First-principles data

According to GGA-PBE, Cd5HgS6 (Cm) has a conventional cell volume (Z = 2) of 630.6 Å³ and a volume per atom of 26.27 Å³.